Simulation summary

PdIn6Ga2O8 (Fm-3m) was studied in r²SCAN, where its convex hull distance ΔE_hull equals 0.0 meV per atom, its cohesive energy E_c equals 4.39 eV per atom and its mass per unit volume equals 7.04 g/cm³.